According to HSE06, monoclinic InGaAl4P2Bi4 in Cm has a cell volume V of 684.4 Å³ and a number of formula units Z of 2.
At the r2SCAN level, orthorhombic Pd2Y in Imma shows a unit cell volume of 237.2 Å³ and a number of formula units Z of 4.
At the r2SCAN+rVV10 level, K7Fe5S10 in C2/c shows a unit cell volume of 2197 Å³, a number of formula units Z of 4 and a volume per atom of 24.97 Å³.
According to r2SCAN, NbSn in P213 has a unit cell volume of 161.8 Å³, a number of atoms in the cell of 8 and a volume per atom of 20.22 Å³.
At the r2SCAN+SOC level, rhombohedral ordered In0.25Al0.75As0.5Sb0.5 in R3m shows a volume of the conventional unit cell (hexagonal axes, 24 atoms) of 660.1 Å³.
According to MACE-MPA-0 (machine-learned potential), Si4CGe3 in Amm2 has a volume of the unit cell of 297.4 Å³ and a number of atoms in the cell of 16.
At the r2SCANh level, orthorhombic Nb2K4S11 in Pca21 shows a conventional cell volume of 1797 Å³ and a number of atoms in the cell of 68.
According to PBEsol, tetragonal NiLaBN in P4/nmm has a conventional cell volume of 102.4 Å³, a number of atoms in the cell of 8 and a volume per atom of 12.80 Å³.
At the r2SCAN level, monoclinic Cu2Ba2O3 in C2/m shows a cell volume V of 295.5 Å³, a number of atoms in the cell of 14 and a volume per atom of 21.11 Å³.
According to PBEsol, orthorhombic GaInSc4Al2N8 in Cmmm has a unit cell volume of 337.3 Å³, a number of formula units Z of 2 and a volume per atom of 10.54 Å³.
At the PET-OMat-S (machine-learned potential) level, orthorhombic PdCoPt in Imm2 shows a cell volume V (Z = 2) of 84.81 Å³.
According to PBEsol, gamma-TaNO has a cell volume (Z = 8) of 322.2 Å³.